Computed values

Crystal	Symmetry	Theory	E<sub>form</sub> [eV atom⁻¹]
MgInLaTeSe<sub>2</sub>	Pm	PBEsol	-1.11